Simulation summary

Crystal; Space group; Case; Method; Remark; Result
tetragonal Ga₂GeS; #122; mobile electrons; HSE06 + SOC; -; "Seebeck coefficient at 600 K and a carrier concentration of 1e+18 cm⁻³ -302 uV/K; Seebeck coefficient at 600 K and a carrier concentration of 1e+19 cm⁻³ -148 uV/K; Seebeck coefficient at 600 K and a carrier concentration of 1e+20 cm⁻³ -131 uV/K"
rhombohedral Cd₄ZnS₅; #160; p-type transport; HSE06 + SOC; -; "Seebeck coefficient at 600 K and a carrier concentration of 1e+18 cm⁻³ 654 uV/K; Seebeck coefficient at 600 K and a carrier concentration of 1e+19 cm⁻³ 457 uV/K; Seebeck coefficient at 600 K and a carrier concentration of 1e+20 cm⁻³ 267 uV/K; Seebeck coefficient at 600 K and a carrier concentration of 1e+21 cm⁻³ 118 uV/K"
rhombohedral K₄CdAs₂; #166; p-type transport; r2SCAN + SOC; The undoped crystal's own electrons and holes change the coefficient by 10 μV/K or more up to 10¹⁹ per cm³ at 900 K, and the second set's often at heavier doping and lower temperature too. Those values, of which some even have their sign reversed, hang on the gap, and on giving electrons and holes the same relaxation time. r2SCAN usually makes a gap too narrow. HSE06 gives these bands a gap of 1.28 eV; "Seebeck coefficient at 600 K and a carrier concentration of 1e+18 cm⁻³ 783 uV/K; Seebeck coefficient at 600 K and a carrier concentration of 1e+19 cm⁻³ 587 uV/K; Seebeck coefficient at 600 K and a carrier concentration of 1e+20 cm⁻³ 388 uV/K; Seebeck coefficient at 600 K and a carrier concentration of 1e+21 cm⁻³ 186 uV/K"
tetragonal Cu₂BeSiS₄; #121; p-type transport; r2SCAN + SOC; -; "Seebeck coefficient at 600 K and a carrier concentration of 1e+18 cm⁻³ 676 uV/K; Seebeck coefficient at 600 K and a carrier concentration of 1e+19 cm⁻³ 478 uV/K; Seebeck coefficient at 600 K and a carrier concentration of 1e+20 cm⁻³ 286 uV/K; Seebeck coefficient at 600 K and a carrier concentration of 1e+21 cm⁻³ 138 uV/K"
monazite-type CaSeO4; P21/c; holes; HSE06 + SOC; The holes are so heavy that they may hop rather than move in bands, which the calculation assumes; "Seebeck coefficient at 600 K and a carrier concentration of 1e+18 cm⁻³ 826 uV/K; Seebeck coefficient at 600 K and a carrier concentration of 1e+19 cm⁻³ 628 uV/K; Seebeck coefficient at 600 K and a carrier concentration of 1e+20 cm⁻³ 430 uV/K; Seebeck coefficient at 600 K and a carrier concentration of 1e+21 cm⁻³ 232 uV/K"
rhombohedral Sb₂SeS₂; #166; mobile electrons; r2SCAN + SOC; The undoped crystal's own electrons and holes change the coefficient by 10 μV/K or more up to 10¹⁸ per cm³ at 600 K and up to 10¹⁹ at 900 K, and the second set's often at heavier doping and lower temperature too. Those values hang on the gap, and on giving electrons and holes the same relaxation time. r2SCAN usually makes a gap too narrow. HSE06 gives these bands a gap of 0.76 eV; "Seebeck coefficient at 600 K and a carrier concentration of 1e+18 cm⁻³ -413 uV/K; Seebeck coefficient at 600 K and a carrier concentration of 1e+19 cm⁻³ -274 uV/K; Seebeck coefficient at 600 K and a carrier concentration of 1e+20 cm⁻³ -102 uV/K; Seebeck coefficient at 600 K and a carrier concentration of 1e+21 cm⁻³ -90 uV/K"
SrBi2O4; R-3m; holes; r2SCAN + SOC; -; "Seebeck coefficient at 600 K and a carrier concentration of 1e+18 cm⁻³ 755 uV/K; Seebeck coefficient at 600 K and a carrier concentration of 1e+19 cm⁻³ 556 uV/K; Seebeck coefficient at 600 K and a carrier concentration of 1e+20 cm⁻³ 358 uV/K; Seebeck coefficient at 600 K and a carrier concentration of 1e+21 cm⁻³ 162 uV/K"
rhombohedral CuInS₂; #160; mobile electrons; r2SCAN + SOC; The undoped crystal's own electrons and holes change the coefficient by 10 μV/K or more up to 10²⁰ per cm³ at 300 K, up to 10²⁰ at 600 K and up to 10²⁰ at 900 K, and the second set's often at heavier doping and lower temperature too. Those values hang on the overlap, and on giving electrons and holes the same relaxation time. r2SCAN can close a real gap. HSE06 gives these bands a gap of 0.02 eV; "Seebeck coefficient at 600 K and a carrier concentration of 1e+18 cm⁻³ -18 uV/K; Seebeck coefficient at 600 K and a carrier concentration of 1e+19 cm⁻³ -21 uV/K; Seebeck coefficient at 600 K and a carrier concentration of 1e+20 cm⁻³ -47 uV/K; Seebeck coefficient at 600 K and a carrier concentration of 1e+21 cm⁻³ -44 uV/K"
C6H8AgN3O2; P21; holes; HSE06 + SOC; The holes are so heavy that they may hop rather than move in bands, which the calculation assumes; "Seebeck coefficient at 600 K and a carrier concentration of 1e+18 cm⁻³ 766 uV/K; Seebeck coefficient at 600 K and a carrier concentration of 1e+19 cm⁻³ 568 uV/K; Seebeck coefficient at 600 K and a carrier concentration of 1e+20 cm⁻³ 369 uV/K; Seebeck coefficient at 600 K and a carrier concentration of 1e+21 cm⁻³ 171 uV/K"
monoclinic C₈H₆Br₂HgN₄; #14; mobile electrons; r2SCAN + SOC; -; "Seebeck coefficient at 600 K and a carrier concentration of 1e+18 cm⁻³ -715 uV/K; Seebeck coefficient at 600 K and a carrier concentration of 1e+19 cm⁻³ -516 uV/K; Seebeck coefficient at 600 K and a carrier concentration of 1e+20 cm⁻³ -317 uV/K; Seebeck coefficient at 600 K and a carrier concentration of 1e+21 cm⁻³ -110 uV/K"
tetragonal Ti₃Ni₄Sb₄; #121; mobile electrons; r2SCAN + SOC; The undoped crystal's own electrons and holes change the coefficient by 10 μV/K or more up to 10¹⁸ per cm³ at 600 K and up to 10¹⁹ at 900 K, and the second set's often at heavier doping and lower temperature too. Those values hang on the gap, and on giving electrons and holes the same relaxation time. HSE06 gives these bands a gap of 0.81 eV; "Seebeck coefficient at 600 K and a carrier concentration of 1e+18 cm⁻³ -545 uV/K; Seebeck coefficient at 600 K and a carrier concentration of 1e+19 cm⁻³ -490 uV/K; Seebeck coefficient at 600 K and a carrier concentration of 1e+20 cm⁻³ -298 uV/K; Seebeck coefficient at 600 K and a carrier concentration of 1e+21 cm⁻³ -132 uV/K"
trigonal BaV₂O₆; #162; p-type transport; r2SCAN + SOC; -; "Seebeck coefficient at 600 K and a carrier concentration of 1e+18 cm⁻³ 627 uV/K; Seebeck coefficient at 600 K and a carrier concentration of 1e+19 cm⁻³ 430 uV/K; Seebeck coefficient at 600 K and a carrier concentration of 1e+20 cm⁻³ 245 uV/K; Seebeck coefficient at 600 K and a carrier concentration of 1e+21 cm⁻³ 129 uV/K"
tetragonal CaLa₂Te₄; #122; p-type transport; r2SCAN + SOC; -; "Seebeck coefficient at 600 K and a carrier concentration of 1e+18 cm⁻³ 576 uV/K; Seebeck coefficient at 600 K and a carrier concentration of 1e+19 cm⁻³ 379 uV/K; Seebeck coefficient at 600 K and a carrier concentration of 1e+20 cm⁻³ 201 uV/K; Seebeck coefficient at 600 K and a carrier concentration of 1e+21 cm⁻³ 82 uV/K"
monoclinic CaSn(PO₄)₂; #12; p-type transport; HSE06 + SOC; -; "Seebeck coefficient at 600 K and a carrier concentration of 1e+18 cm⁻³ 745 uV/K; Seebeck coefficient at 600 K and a carrier concentration of 1e+19 cm⁻³ 547 uV/K; Seebeck coefficient at 600 K and a carrier concentration of 1e+20 cm⁻³ 349 uV/K; Seebeck coefficient at 600 K and a carrier concentration of 1e+21 cm⁻³ 153 uV/K"
hexagonal SnTa₃S₆; #193; p-type transport; HSE06 + SOC; -; "Seebeck coefficient at 600 K and a carrier concentration of 1e+18 cm⁻³ 19 uV/K; Seebeck coefficient at 600 K and a carrier concentration of 1e+19 cm⁻³ 19 uV/K; Seebeck coefficient at 600 K and a carrier concentration of 1e+20 cm⁻³ 19 uV/K; Seebeck coefficient at 600 K and a carrier concentration of 1e+21 cm⁻³ 15 uV/K"
cubic Ba₂BiAlO₆; #225; mobile electrons; HSE06 + SOC; -; "Seebeck coefficient at 600 K and a carrier concentration of 1e+18 cm⁻³ -370 uV/K; Seebeck coefficient at 600 K and a carrier concentration of 1e+19 cm⁻³ -184 uV/K; Seebeck coefficient at 600 K and a carrier concentration of 1e+20 cm⁻³ -59 uV/K"
orthorhombic NaGaCl₄; #19; p-type transport; HSE06 + SOC; The holes are so heavy that they may hop rather than move in bands, which the calculation assumes; "Seebeck coefficient at 600 K and a carrier concentration of 1e+18 cm⁻³ 794 uV/K; Seebeck coefficient at 600 K and a carrier concentration of 1e+19 cm⁻³ 596 uV/K; Seebeck coefficient at 600 K and a carrier concentration of 1e+20 cm⁻³ 398 uV/K; Seebeck coefficient at 600 K and a carrier concentration of 1e+21 cm⁻³ 204 uV/K"
antifluorite Mg₂Sn; #225; p-type transport; HSE06 + SOC; -; "Seebeck coefficient at 600 K and a carrier concentration of 1e+18 cm⁻³ -40 uV/K; Seebeck coefficient at 600 K and a carrier concentration of 1e+19 cm⁻³ 3 uV/K; Seebeck coefficient at 600 K and a carrier concentration of 1e+20 cm⁻³ 136 uV/K; Seebeck coefficient at 600 K and a carrier concentration of 1e+21 cm⁻³ 59 uV/K"
monoclinic AlNbO₄; #12; p-type transport; HSE06 + SOC; -; "Seebeck coefficient at 600 K and a carrier concentration of 1e+18 cm⁻³ 809 uV/K; Seebeck coefficient at 600 K and a carrier concentration of 1e+19 cm⁻³ 611 uV/K; Seebeck coefficient at 600 K and a carrier concentration of 1e+20 cm⁻³ 413 uV/K; Seebeck coefficient at 600 K and a carrier concentration of 1e+21 cm⁻³ 220 uV/K"
rhombohedral Ba₃V₂S₈; #166; p-type transport; r2SCAN + SOC; -; "Seebeck coefficient at 600 K and a carrier concentration of 1e+18 cm⁻³ 658 uV/K; Seebeck coefficient at 600 K and a carrier concentration of 1e+19 cm⁻³ 461 uV/K; Seebeck coefficient at 600 K and a carrier concentration of 1e+20 cm⁻³ 274 uV/K; Seebeck coefficient at 600 K and a carrier concentration of 1e+21 cm⁻³ 131 uV/K"
uklonskovite (NaMg(SO₄)F·2H₂O); -; p-type transport; HSE06 + SOC; The holes are so heavy that they may hop rather than move in bands, which the calculation assumes; "Seebeck coefficient at 600 K and a carrier concentration of 1e+18 cm⁻³ 802 uV/K; Seebeck coefficient at 600 K and a carrier concentration of 1e+19 cm⁻³ 604 uV/K; Seebeck coefficient at 600 K and a carrier concentration of 1e+20 cm⁻³ 405 uV/K; Seebeck coefficient at 600 K and a carrier concentration of 1e+21 cm⁻³ 206 uV/K"
orthorhombic CaSn₂O₄; #74; mobile electrons; HSE06 + SOC; -; "Seebeck coefficient at 600 K and a carrier concentration of 1e+18 cm⁻³ -582 uV/K; Seebeck coefficient at 600 K and a carrier concentration of 1e+19 cm⁻³ -388 uV/K; Seebeck coefficient at 600 K and a carrier concentration of 1e+20 cm⁻³ -219 uV/K; Seebeck coefficient at 600 K and a carrier concentration of 1e+21 cm⁻³ -82 uV/K"
tetragonal MgHg₄S₅; #119; mobile electrons; HSE06 + SOC; -; "Seebeck coefficient at 600 K and a carrier concentration of 1e+18 cm⁻³ -313 uV/K; Seebeck coefficient at 600 K and a carrier concentration of 1e+19 cm⁻³ -139 uV/K; Seebeck coefficient at 600 K and a carrier concentration of 1e+20 cm⁻³ -43 uV/K"
rhombohedral AuRhS₂; #166; mobile electrons; r2SCAN + SOC; The undoped crystal's own electrons and holes change the coefficient by 10 μV/K or more up to 10¹⁹ per cm³ at 900 K, and the second set's often at heavier doping and lower temperature too. Those values hang on the gap, and on giving electrons and holes the same relaxation time. r2SCAN usually makes a gap too narrow. HSE06 gives these bands a gap of 1.53 eV; "Seebeck coefficient at 600 K and a carrier concentration of 1e+18 cm⁻³ -620 uV/K; Seebeck coefficient at 600 K and a carrier concentration of 1e+19 cm⁻³ -424 uV/K; Seebeck coefficient at 600 K and a carrier concentration of 1e+20 cm⁻³ -233 uV/K; Seebeck coefficient at 600 K and a carrier concentration of 1e+21 cm⁻³ -85 uV/K"
rhombohedral YAg₃Se₃; #148; p-type transport; r2SCAN + SOC; The undoped crystal's own electrons and holes change the coefficient by 10 μV/K or more up to 10¹⁸ per cm³ at 900 K, and the second set's often at heavier doping and lower temperature too. Those values hang on the gap, and on giving electrons and holes the same relaxation time. r2SCAN usually makes a gap too narrow. HSE06 gives these bands a gap of 1.49 eV; "Seebeck coefficient at 600 K and a carrier concentration of 1e+18 cm⁻³ 647 uV/K; Seebeck coefficient at 600 K and a carrier concentration of 1e+19 cm⁻³ 450 uV/K; Seebeck coefficient at 600 K and a carrier concentration of 1e+20 cm⁻³ 262 uV/K; Seebeck coefficient at 600 K and a carrier concentration of 1e+21 cm⁻³ 99 uV/K"
Sr3Al2N4; Pnna; holes; r2SCAN + SOC; -; "Seebeck coefficient at 600 K and a carrier concentration of 1e+18 cm⁻³ 759 uV/K; Seebeck coefficient at 600 K and a carrier concentration of 1e+19 cm⁻³ 560 uV/K; Seebeck coefficient at 600 K and a carrier concentration of 1e+20 cm⁻³ 361 uV/K; Seebeck coefficient at 600 K and a carrier concentration of 1e+21 cm⁻³ 158 uV/K"
Ga2TiO5; Cmcm; holes; HSE06 + SOC; -; "Seebeck coefficient at 600 K and a carrier concentration of 1e+18 cm⁻³ 739 uV/K; Seebeck coefficient at 600 K and a carrier concentration of 1e+19 cm⁻³ 541 uV/K; Seebeck coefficient at 600 K and a carrier concentration of 1e+20 cm⁻³ 344 uV/K; Seebeck coefficient at 600 K and a carrier concentration of 1e+21 cm⁻³ 161 uV/K"
rhombohedral YScIn₂O₆; #146; mobile electrons; HSE06 + SOC; -; "Seebeck coefficient at 600 K and a carrier concentration of 1e+18 cm⁻³ -462 uV/K; Seebeck coefficient at 600 K and a carrier concentration of 1e+19 cm⁻³ -267 uV/K; Seebeck coefficient at 600 K and a carrier concentration of 1e+20 cm⁻³ -102 uV/K"
tetragonal Ag₂CdSiTe₄; #121; mobile electrons; r2SCAN + SOC; The undoped crystal's own electrons and holes change the coefficient by 10 μV/K or more up to 10¹⁸ per cm³ at 900 K, and the second set's often at heavier doping and lower temperature too. Those values hang on the gap, and on giving electrons and holes the same relaxation time. r2SCAN usually makes a gap too narrow. HSE06 gives these bands a gap of 0.90 eV; "Seebeck coefficient at 600 K and a carrier concentration of 1e+18 cm⁻³ -320 uV/K; Seebeck coefficient at 600 K and a carrier concentration of 1e+19 cm⁻³ -175 uV/K; Seebeck coefficient at 600 K and a carrier concentration of 1e+20 cm⁻³ -112 uV/K"
rhombohedral KLaS₂; #166; p-type transport; HSE06 + SOC; -; "Seebeck coefficient at 600 K and a carrier concentration of 1e+18 cm⁻³ 764 uV/K; Seebeck coefficient at 600 K and a carrier concentration of 1e+19 cm⁻³ 566 uV/K; Seebeck coefficient at 600 K and a carrier concentration of 1e+20 cm⁻³ 376 uV/K; Seebeck coefficient at 600 K and a carrier concentration of 1e+21 cm⁻³ 215 uV/K"
orthorhombic Ba₃Se₂S; #71; mobile electrons; HSE06 + SOC; -; "Seebeck coefficient at 600 K and a carrier concentration of 1e+18 cm⁻³ -585 uV/K; Seebeck coefficient at 600 K and a carrier concentration of 1e+19 cm⁻³ -388 uV/K; Seebeck coefficient at 600 K and a carrier concentration of 1e+20 cm⁻³ -198 uV/K; Seebeck coefficient at 600 K and a carrier concentration of 1e+21 cm⁻³ -62 uV/K"
monoclinic LuBiO₄; #13; mobile electrons; r2SCAN + SOC; The undoped crystal's own electrons and holes change the coefficient by 10 μV/K or more up to 10¹⁸ per cm³ at 900 K, and the second set's often at heavier doping and lower temperature too. Those values hang on the gap, and on giving electrons and holes the same relaxation time. r2SCAN usually makes a gap too narrow. HSE06 gives these bands a gap of 2.06 eV; "Seebeck coefficient at 600 K and a carrier concentration of 1e+18 cm⁻³ -442 uV/K; Seebeck coefficient at 600 K and a carrier concentration of 1e+19 cm⁻³ -249 uV/K; Seebeck coefficient at 600 K and a carrier concentration of 1e+20 cm⁻³ -96 uV/K"